Simulation summary

* Ag5Al3 (P-1): r2SCAN average Bader volume per Ag atom 19.0 Å3, average Bader volume per Al atom 12.2 Å3
* Pb3SbBr3 (No. 11): r2SCAN+rVV10 n(Pb 6s) per atom summed over filled states 1.9, occupied Pb 6s band center relative to the valence band maximum -7.96 eV, n(Pb 6p) per atom summed over filled states 1.6, n(Sb 5s) per atom summed over filled states 1.6, occupied Sb 5s band center relative to the valence band maximum -8.78 eV, n(Sb 5p) per atom summed over filled states 3.7